Calculated properties

r2SCAN+D4 predicts that triclinic (C2HN3Cl2)(Cl2) (P-1) has a calculated electronic band gap of 3.16 eV.
r2SCAN+rVV10 gives rhombohedral TlTaN2 (R-3m) a calculated electronic band gap of 0.15 eV.